First-principles data

According to r2SCAN+rVV10, Ba2Cu2PaSe5 (space group C2/m) has an absolute value of the nuclear quadrupole coupling constant of copper of 9.03 MHz and a highest-frequency Cu NQR line of 4.58 MHz.
According to r²SCAN, La2Ni2Ru (space group C2/c) has an absolute value of the nuclear quadrupole coupling constant of nickel of 13.8 MHz, a highest-frequency Ni NQR line of 7.57 MHz, an electric field gradient Vzz at Ru of 8.22 ×10²¹ V/m², a η of the EFG at Ru of 0.83, an absolute value of the nuclear quadrupole coupling constant of ruthenium of 91.5 MHz and a highest-frequency Ru NQR line of 24.9 MHz.
At the r²SCAN level, SrMgCo2Ge2 (space group P-3m1) shows an absolute value of the nuclear quadrupole coupling constant of magnesium of 7.90 MHz, a highest-frequency Mg NQR line of 2.35 MHz, an electric field gradient Vzz at Co of 3.05 ×10²¹ V/m², a η of the EFG at Co of 0.45, an absolute value of the nuclear quadrupole coupling constant of cobalt of 31.0 MHz and a highest-frequency Co NQR line of 6.51 MHz.
According to r²SCAN, CoRuAs4 (space group P2/m) has an absolute value of the nuclear quadrupole coupling constant of ruthenium of 176 MHz and a highest-frequency Ru NQR line of 47.8 MHz.
At the r²SCAN level, Zr6InC (space group R-3) shows an absolute value of the nuclear quadrupole coupling constant of indium of 33.9 MHz, a highest-frequency In NQR line of 5.64 MHz, an electric field gradient Vzz at C of 0.18 ×10²¹ V/m² and a η of the EFG at C of 0.00.
At the r2SCAN+rVV10 level, C14H10Br2CoN2S2 (space group P2/c) shows an absolute value of the nuclear quadrupole coupling constant of cobalt of 69.7 MHz, a highest-frequency Co NQR line of 14.5 MHz, an electric field gradient Vzz at S of 16.1 ×10²¹ V/m², a η of the EFG at S of 0.53, an absolute value of the nuclear quadrupole coupling constant of sulfur of 27.0 MHz and a highest-frequency S NQR line of 14.1 MHz.
At the r²SCAN level, LiCoAs (space group P4/nmm) shows an absolute value of the nuclear quadrupole coupling constant of cobalt of 10.0 MHz, a highest-frequency Co NQR line of 2.06 MHz, an electric field gradient Vzz at As of -3.84 ×10²¹ V/m², a η of the EFG at As of 0.32, an absolute value of the nuclear quadrupole coupling constant of arsenic of 28.9 MHz and a highest-frequency As NQR line of 14.7 MHz.
At the r²SCAN level, TiNi4As2 (space group P4_2/mnm) shows an absolute value of the nuclear quadrupole coupling constant of nickel of 9.05 MHz, a highest-frequency Ni NQR line of 4.83 MHz, an electric field gradient Vzz at As of -2.32 ×10²¹ V/m², a η of the EFG at As of 0.36, an absolute value of the nuclear quadrupole coupling constant of arsenic of 17.5 MHz and a highest-frequency As NQR line of 8.92 MHz.